First-principles data

formula	symmetry	theory	result
orthorhombic RbMg₃ZnPAs₂	Pmm2, #25	r2SCANh	unit cell volume (8 atoms) 194.9 Å³
C10H12N4O5Se	P1	r2SCAN+D3(BJ)	cell volume V 298.5 Å³; number of formula units Z 1
monoclinic K₂HfSe₃	C2/m, #12	r2SCAN+rVV10	unit cell volume (24 atoms) 666.5 Å³
hexagonal LaSc₃	P-6m2, #187	r2SCAN meta-GGA	cell volume V 111.1 Å³; number of atoms in the cell 4; volume per atom 27.77 Å³
rhombohedral SnBiAsTe	R3m, #160	r2SCAN+rVV10	unit cell volume (hexagonal axes) 355.6 Å³; number of atoms in the cell 12; volume per atom 29.63 Å³
orthorhombic MoPd₅	Cmmm, #65	DFT (PBEsol)	cell volume V 174.9 Å³; number of atoms in the cell 12
NiAs-type platinum monobismuthide	-	r2SCAN meta-GGA	unit cell volume 92.04 Å³; number of formula units Z 2
hexagonal TiMoN₂	P-6, #174	PET-OMat-S (machine-learned potential)	unit cell volume 126.3 Å³; number of atoms in the cell 12
triclinic BeZnPb₂P₂As₂	P1, #1	r2SCAN meta-GGA	volume of the unit cell (Z = 1) 188.8 Å³
monoclinic SrAg₂IrF₈	P2/m, #10	DFT (PBEsol)	unit cell volume 172.3 Å³; number of formula units Z 1
Sc4Au3In	C2/m	r2SCAN meta-GGA	volume of the unit cell 322.3 Å³; number of formula units Z 2
cubic SiSn	Pm-3m, #221	MACE-MPA-0 (machine-learned potential)	cell volume 42.79 Å³; number of formula units Z 1